DFT results

1. In2Na2Te3Se (C2, no. 5): r2SCAN+rVV10 mean electron effective mass 0.24 m_e
2. Rb2KGdCl6 (Fm-3m): r2SCAN+rVV10 site moments (Gd) 6.94 μB
3. In2AuNi2Cu (Cmmm, no. 65), +1.5% uniaxial strain along [001]: DFT-PBEsol volume 16.9 Å³/atom
4. C20H22O4 (C2): r2SCAN + spin-orbit coupling valence spin splitting 0.00 meV, conduction spin splitting 0.00 meV
5. RhCoTi2 (P4/mmm, no. 123): DFT-r2SCAN largest spin moment within a sphere 1.55 μB
6. BiGa2Sb (I-42d, no. 122): r2SCAN+rVV10, with independent particles film's extinction coefficient k at 193 nm 2.22, film's refractive index n at 193 nm 0.79
7. Pt(110)–monolayer WSSe (S side down) interface: r2SCAN+rVV10 unrelaxed work of separation 1.488 J/m², spacing 2.183 Å, work function of the contact 5.414 eV, change of vacuum level on adding the sheet -1.247 eV
8. PdRuCr4 (F-43m, no. 216): DFT-r2SCAN field gradient Vzz (Cr) -5.92 ×10²¹ V/m², field gradient's asymmetry (Cr) 0.00, quadrupole coupling size (Cr) 21.5 MHz, highest NQR line (Cr) 10.7 MHz, field gradient Vzz (Ru) 0.00 ×10²¹ V/m², field gradient Vzz (Pd) 0.00 ×10²¹ V/m²